| formula | symmetry | theory | Zr-site Vzz [×10²¹ V/m²] | EFG asymmetry (Zr) | absolute value of the nuclear quadrupole coupling constant of zirconium [MHz] | highest-frequency Zr NQR line [MHz] | V-site Vzz [×10²¹ V/m²] | EFG asymmetry (V) |
|---|---|---|---|---|---|---|---|---|
| Zr3VF15 | R-3c | r2SCAN+U | -3.45 | 0.22 | 14.7 | 4.36 | 8.20 | 0.00 |